Computed values

HSEsol predicts that Al1 Cr2 N1 (P6<sub>3</sub>/mmc, #194) has a volume of the conventional unit cell of 92.03 Å³ and a number of formula units Z of 2.